r2SCAN+rVV10 predicts that rhombohedral In$_{4}$SnGeSe$_{8}$ [R3m, #160] (remark: has imaginary modes) has a most negative phonon frequency of -33 cm^-1 and a highest lattice vibrational frequency of 201 cm^-1.
r2SCAN gives YPd2Sb [Fm-3m] (remark: has imaginary modes) a most negative phonon frequency of -42 cm^-1 and a highest lattice vibrational frequency of 175 cm^-1.
r2SCAN+U gives orthorhombic Tl$_{3}$TiF$_{6}$ (thallium titanium fluoride) [Immm, #71] (remark: has imaginary modes) a most negative phonon frequency of -133 cm^-1, a highest lattice vibrational frequency of 552 cm^-1 and a highest longitudinal-optic mode frequency at the Brillouin zone centre of 551 cm^-1.
r2SCAN gives SrAgAsO4 [Cmcm] (remark: has imaginary modes) a most negative phonon frequency of -25 cm^-1, a highest lattice vibrational frequency of 872 cm^-1 and a highest longitudinal-optic mode frequency at the Brillouin zone centre of 872 cm^-1.
r2SCAN gives tetragonal K$_{2}$OsO$_{2}$(OH)$_{4}$ [I4/mmm, #139] (remark: has imaginary modes) a most negative phonon frequency of -960 cm^-1, a highest lattice vibrational frequency of 3872 cm^-1 and a highest longitudinal-optic mode frequency at the Brillouin zone centre of 3849 cm^-1.
r2SCAN predicts that orthorhombic BaMnN$_{3}$ (barium manganese nitride) [Cmcm, #63] (remark: has imaginary modes) has a most negative phonon frequency of -153 cm^-1.
r2SCAN gives trigonal YBiIrO$_{6}$ (yttrium bismuth iridium oxide) [P$\bar{3}$1c, #163] (remark: has imaginary modes) a most negative phonon frequency of -53 cm^-1.
r2SCAN predicts that Cs3YF6 [I4/mmm] (remark: has imaginary modes) has a most negative phonon frequency of -113 cm^-1 and a highest lattice vibrational frequency of 485 cm^-1.
r2SCAN+U predicts that trigonal Sr$_{3}$FeGe$_{2}$O$_{9}$ [P$\bar{3}$m1, #164] (remark: has imaginary modes) has a most negative phonon frequency of -51 cm^-1.
r2SCAN+U gives orthorhombic ZnFeSnO$_{4}$ (zinc iron tin oxide) [Imma, #74] (remark: has imaginary modes) a most negative phonon frequency of -89 cm^-1, a highest lattice vibrational frequency of 645 cm^-1 and a highest longitudinal-optic mode frequency at the Brillouin zone centre of 645 cm^-1.